First-principles data

With r²SCAN, we obtain for Sr6YAl(BO3)6 (#148) a DOS effective mass md* of the conduction band of 0.53 m₀, a conduction-band effective DOS at room temperature of 9.6e+18 per cm³, an E_CB2 − E_CB1 of 0.43 eV, a mh of 18 m₀, a valence-band density-of-states effective mass of 20 m₀ and an effective density of states for holes at room temperature of 2.2e+21 per cm³.
Calculations on Ga(HF2)F2 (#15) with r2SCAN+rVV10 shifted to the HSE06 gap yield an E_onset (direct absorption, α = 1/μm) of 8.26 eV, a calculated absorption edge offset above Eg of 0.09 eV, an E_onset (direct absorption, α = 10/μm) of 9.12 eV, a direct-transition absorption coefficient α(589 nm) of 0.00 per μm and an ideal PCE at 0.5 μm absorber thickness (direct transitions only) of 0.0 %.
Calculations on diamond (110) with a Sc3RuC4 overlayer with r2SCAN with HSE06 band edges (remark: this method failed its lab check) yield a Schottky barrier height for electrons of 4.19 eV and a Schottky barrier height for holes of 1.11 eV.
Calculations on V2S3Te (#156) (on the lattice of Ge2S3Te) with rVV10 yield a softest optical mode frequency at q = 0 (negative if unstable) of -129.5 cm^-1.
With r²SCAN, we obtain for In2Ga4AlSb7 (#160) (+3% biaxial strain in the (11-20) plane) an energy relative to the unstrained structure of 17.24 meV per atom and a ⟨σ∥⟩ (tension positive) of 2.914 GPa.
With r²SCAN, we obtain for lanthanum yttrium oxide (#74) (remark: has imaginary modes; without LO-TO splitting) a highest phonon wavenumber at q = 0 (without LO–TO splitting) of 638 cm^-1.
With HSE06+D3(BJ), we obtain for C6H14N4O4Te2 (#2) (remark: doubtful) a hole effective mass mh* harmonically averaged over directions of 1.440 m₀.
With optB88-vdW, we obtain for La2B2O4SeS (#8) a volume of 22.3 A^3/atom.
With r²SCAN, we obtain for Ag2PdCr2S6 (C2/m) (at 600 K) a lattice contribution to the thermal conductivity along a within one grain of size 100 nm of 2.5 W m⁻¹ K⁻¹, a b-axis lattice thermal conductivity of a single 100 nm grain of 2.4 W m⁻¹ K⁻¹ and a κL along c in a single 100 nm grain of 1.6 W m⁻¹ K⁻¹.
With DD-RSH-CAM, we obtain for Ga at the Si position (GaSi) in osmium sesquisilicide (#60) (site 8d at 0.13 0.4 0.4) a (0/-) charge transition level above the VBM of 0.00 eV and a (0/-) charge transition level below the CBM of 1.17 eV.
Calculations on a slab model of the (001) surface of MoCo2 (about 8 Å thick ({0001} on the underlying hexagonal axes)) with GGA-PBEsol yield a near-Fermi-level density of states (DOS, window half-width ≈ 0.2 eV) of 1.292 states/eV per atom, a spin polarisation of the electronic states near the Fermi level of -19.19 % and a maximum site-projected spin moment of 0.958 μB.
With r2SCAN+U, we obtain for NiCr2TiO6 (#146) (at 600 K) a frequency at 50% cumulative lattice thermal conductivity for 100 nm grains of 120 cm^-1 and a frequency at 90% cumulative lattice thermal conductivity for 100 nm grains of 257 cm^-1.